Computed values

| crystal | space group | theory | density of states effective mass for electrons [mₑ] | conduction band effective density of states N$_c$ at 300 K [cm^-3] | energy distance from the lowest conduction band to the next [eV] | valence-band hole effective mass [mₑ] | density of states effective mass of holes [mₑ] | valence-band effective DOS at 300 K [cm^-3] |
|---|---|---|---|---|---|---|---|---|
| SrKF$_3$ | #62 | DFT-r2SCAN | 0.56 | 1.1e+19 | 1.69 | 21 | 38 | 5.8e+21 |